DFT results

| compound | symmetry | method | volume of the conventional unit cell (4 atoms) [Å³] |
|---|---|---|---|
| AlInN2 | P-4m2 | PBE+D2 | 51.91 |